* HfTeS4 in C2/m: HSE06+D3(BJ) cell volume 266.9 Å³, number of formula units Z 2, volume per atom 22.24 Å³
* InAlN2 in P3m1: GGA-PBEsol cell volume 51.35 Å³, number of atoms in the cell 4
* NO5P in Cc: HSE06+D3 cell volume (28 atoms) 385.6 Å³
* PdTi8 in I4/mmm: HSE cell volume 298.7 Å³, number of atoms in the cell 18
* MnNaNiTe3 in P2_1/m: r²SCAN cell volume (Z = 2) 311.9 Å³
* Al3Ga2InP6 in Pm: GGA-PBEsol cell volume 252.9 Å³, number of formula units Z 1
* Os2Si in Pnma: r²SCAN cell volume 160.0 Å³, number of atoms in the cell 12
* Ge2LuRh in Pnma: r²SCAN cell volume (16 atoms) 277.9 Å³
* Ba3Cu4Sb4 in C2/m: PET-MAD-S 1.6 (machine-learned potential) cell volume (22 atoms) 588.9 Å³, volume per atom 26.77 Å³
* AgCaGa3 in Fmm2: GGA-PBEsol cell volume 393.3 Å³, number of formula units Z 4
* Pb6S2SeTe3 in Pmmm: r2SCAN+rVV10 cell volume (12 atoms) 370.9 Å³, volume per atom 30.91 Å³
* GeO16SiSn6 in Immm: GGA-PBEsol cell volume 538.9 Å³, number of formula units Z 2
* AsCs5CuSb in R3m: GGA-PBEsol cell volume (hexagonal axes, 24 atoms) 952.8 Å³, volume per atom 39.70 Å³
* FLa2NTe in C2/m: PET-MAD-S 1.6 (machine-learned potential) cell volume 469.9 Å³, number of atoms in the cell 20, volume per atom 23.49 Å³
* GaBF4 in I-42m: HSE cell volume (12 atoms) 194.7 Å³
* Na4Sb2Zn in R-3m: GGA-PBEsol cell volume (hexagonal axes) 665.2 Å³, number of atoms in the cell 21